Rb$_{2}$NaTa$_{3}$O$_{9}$ (#164) was studied in DFT (PBEsol), where its shear modulus (Hill average) equals 125.8 GPa, its Young's modulus (Hill average) equals 312.7 GPa, its elastic constant C11 equals 364.9 GPa, its elastic constant C12 equals 109.2 GPa and its elastic constant C13 equals 135.5 GPa.

Within DFT (PBEsol), KGeO3 (P4mm) (on the lattice of KSnO3) is found to have a Drude plasma energy (mean over directions) of 1.815 eV, a Drude plasma energy (in the basal plane) of 2.217 eV, a Drude plasma energy (along c) of 0.232 eV, a resistivity times mean free path, ρλ (mean over directions) of 24.20 10⁻¹⁶ Ω m², a resistivity times mean free path, ρλ (in the basal plane) of 16.32 10⁻¹⁶ Ω m² and a resistivity times mean free path, ρλ (along c) of 695.2 10⁻¹⁶ Ω m².